* CoN in P-6m2: MACE-MPA-0 (machine-learned potential) E − EZB 269.8 meV/atom
* BP in P6₃/mmc: HSE06 (remark: doubtful: it includes the strain energy of another functional's geometry) E − EZB 1366 meV/atom